Q: What does r2SCAN give for LaY2PdPt2Sn3 in #38?
A: The shear modulus μ is 50.0 GPa, the tensile modulus is 130 GPa, the Poisson's ratio is 0.30, the volumetric mass density is 9.61 g cm⁻³, the bulk modulus is 106 GPa and the universal anisotropic index is 0.15.

Q: What does BLYP give for CeRh3 in #221?
A: The formation energy from the elements is -0.68 eV atom⁻¹.